DFT results

Sc2CF2 (space group P-3m1), P-for-C substitution (PC), in the growth limit that most favours this defect
functional: r2SCAN+rVV10 with HSE06 band edges
remark: further charges may be stable
defect formation energy of the 0 charge state for EF at the valence band edge: 2.02 eV

Cu3PSe4 (space group I-42m), F-for-Se substitution (FSe), in the growth limit that most favours this defect
functional: r2SCAN with HSE06 band edges
defect formation energy of the -1 charge state for EF at the valence band edge: 1.95 eV